DFT results

| Formula | Symmetry | System | Method | Remark | Result |
|---|---|---|---|---|---|
| triclinic N₂IBrCl₂ | P1̄ | - | PET-OMat-S+D3(BJ) (machine-learned potential) | - | K0 5 GPa |
| tetragonal AuCuYGe₂ | I4̄m2 | - | r²SCAN | - | N(EF) with SOC 0.20 per eV per atom |
| LuBr3 | C2/m | - | r2SCAN+rVV10 | - | in-plane conduction-band effective mass 0.86 mₑ; electron density-of-states effective mass 1.2 mₑ; CB effective density of states at room temperature 3.3e+19 cm⁻³; energy distance from the lowest conduction band to the next 0.23 eV; hole mass 1.6 mₑ; in-plane mh* 4.0 mₑ |
| trigonal Mo₂HfO₈ | P3̄m1 | under biaxial strain of -3.6% in the (0001) plane | vdW-DF2 | - | min. optical phonon freq. at Γ (imag. as negative) -73.38 cm⁻¹ |
| orthorhombic AgRbCsSb | Ama2 | - | r2SCAN+rVV10 | - | distance to the convex hull 10 meV atom⁻¹; E_coh per atom 2.37 eV/atom; density 4.77 g/cm3; DFT+SOC formation energy -0.478 eV/atom |
| tetragonal Sn₃NbHf₄ | I4/mcm | - | r²SCAN | - | Hf 5d PDOS at EF (states/eV/Hf atom) 0.84; Nb 4d PDOS at EF (states/eV/Nb atom) 1.20; Sn 5s PDOS at EF (states/eV/Sn atom) 0.012; Sn 5p PDOS at EF (states/eV/Sn atom) 0.13 |
| tetragonal Pd₉Mn₇ | I4/mmm | - | GGA-PBEsol | - | majority-spin plasma energy 2.2 eV; majority-spin DOS at EF 0.25 per eV per atom; majority-spin electron–phonon coupling constant λ 0.19; λtr (majority spin) 0.20; plasma frequency of the minority-spin carriers 2.0 eV; minority-spin DOS at EF 0.074 per eV per atom |
| orthorhombic ZnZr₂As | Amm2 | - | r²SCAN | metallic, and in good metals electrons carry most of the heat | Pugh's ratio B/G 1.88; speed of longitudinal sound waves 5.54 km/s; shear sound velocity 3.09 km/s; Debye velocity 3.44 km/s; characteristic Debye temperature Θ 387 K; minimum lattice thermal conductivity 0.93 W/mK |
| rhombohedral Al₄Pt₂Mo | R3̄m | - | MACE-MPA-0 (machine-learned potential) | - | cell volume per atom 16 Å^3/atom |
| Mn2Te3 | C2/m | - | r2SCAN+rVV10 | - | Mn 3d PDOS at EF (states/eV/Mn atom) 0.12; Te 5s PDOS at EF (states/eV/Te atom) 0.006; Te 5p PDOS at EF (states/eV/Te atom) 0.40 |
| MnScPaO6 | P312 | - | r2SCAN+U | - | magnitude of the Mn spin magnetic moment with spin-orbit coupling 2.62 μ_B |
| cubic PtMoVTi | F4̄3m | - | r²SCAN | - | second-order elastic constant C11 327 GPa; second-order elastic constant C12 146 GPa; second-order elastic constant C44 83.3 GPa |
| monoclinic SnZnO₂ | C2/m | conduction-band electrons | HSE06+SOC | - | thermoelectric power (TEP) at room temperature with doping of 1e+18 per cubic centimetre -473 μV/K; thermoelectric power (TEP) at room temperature with doping of 1e+19 per cubic centimetre -278 μV/K; thermoelectric power (TEP) at room temperature with doping of 1e+20 per cubic centimetre -106 μV/K |
| tetragonal Al₁₁Ti₅ | P4mm | - | r²SCAN | - | bulk resistivity times mean free path along the axis where the product is largest 69.2 ×10⁻¹⁶ Ω m² |
| orthorhombic ZnNi₄Fe₃ | Pmmm | - | r²SCAN | - | lightness in the CIE L*a*b* color space 82; a* value 1; b* value 2; chroma C* 2 |
| monoclinic PuMnTl₂Cl₈ | P2/m | - | r2SCAN+U+rVV10 | - | ΔE to next VB (same spin) 0.26 eV |
| Ca2SbS | R-3m | - | r2SCAN+rVV10 | - | spectral extent of optical hyperbolicity 0.74 eV; average interband ε₂ between 800 and 2500 nm 5.1 |
| monoclinic LaAs₂ | P2₁/c | O substituting for As, 4e site, x = 0.46, y = 0.15, z = 0.67, in the growth limit that most favours the defect | r2SCAN+rVV10 with HSE06 band edges | - | defect formation energy E^f for a mid-gap Fermi level 1.63 eV |
| orthorhombic ordered Hg₀.₈Cd₀.₂Te | Ima2 | - | r2SCAN+rVV10 | - | magnetization M 0.0 μB/atom |
| trigonal Cs₃HI₂ | P3̄m1 | - | r2SCAN+rVV10 | - | cell volume per atom 47 Å^3/atom |
| tetragonal GaK₂Cl₄F | P4/mmm | - | r2SCAN+rVV10 | - | ab-plane hole mass 1.1 mₑ; hole eff. mass (c direction) 10 mₑ |
| orthorhombic CrV₂Ge₆ | C222 | - | r2SCAN+SOC | - | spin magnetization 0.18 T |
| Cs8AmO6 | R-3 | - | r2SCAN+rVV10 | - | distance to the convex hull 37 meV atom⁻¹; E_coh per atom 3.34 eV/atom; density 5.72 g/cm3; DFT+SOC formation energy -1.629 eV/atom |
| trigonal PaGaRbBr₆ | P3̄1c | - | r2SCAN+rVV10 shifted to the HSE06 gap | - | no(589 nm) 1.81; real part of the refractive index for E ∥ c at 589 nm 1.75 |
| SmCoGe | Pnma | - | r²SCAN | - | total magnetic moment μ_tot excluding 4f electrons 0.00 μB per formula unit |
| hexagonal Ti₄GeC₂Bi(112̄0) surface | P6̄m2 | 6.3 Å thick film | PET-OMat-S (machine-learned potential) | - | surface energy per unit area 1.7 J/m² |
| rhombohedral Al₅NiCo₂ | R3̄m | pressure: 4.5 GPa | r²SCAN | - | N(E) within ~0.2 eV of EF 0.614 states/eV per atom; electron spin polarization in an energy window around EF -54.50 %; largest local spin magnetic moment μ_spin 1.592 μ_B |
| NbIr7 | Fm-3m | - | r²SCAN | - | ωp 7.11 eV; square root of the mean-square Fermi velocity 5.93 ×10⁵ m/s; resistivity–mean free path product (ρλ) 6.73 ×10⁻¹⁶ Ω m² |
| tetragonal Hg₄SSeTe₂ | I4̄2m | uniaxial strain ε = +1.2% along [110] | r²SCAN | without LO-TO splitting | highest phonon wavenumber at q = 0 (without LO–TO splitting) 226 cm⁻¹ |
| orthorhombic Cs₅SbSe₄Cl₂ | Amm2 | - | r2SCAN+rVV10 | - | distance to the convex hull 76 meV atom⁻¹; E_coh per atom 3.10 eV/atom; density 3.82 g/cm3; DFT+SOC formation energy -1.428 eV/atom |
| orthorhombic SnAg | Cmmm | - | MS1 | - | ΔHf 0.1 eV/atom |
| orthorhombic Al₃Hf₂ | Fdd2 | - | r²SCAN | metallic, and in good metals electrons carry most of the heat | Pugh's ratio B/G 1.63; speed of longitudinal sound waves 5.24 km/s; shear sound velocity 3.04 km/s; Debye velocity 3.37 km/s; characteristic Debye temperature Θ 384 K; minimum lattice thermal conductivity 0.92 W/mK |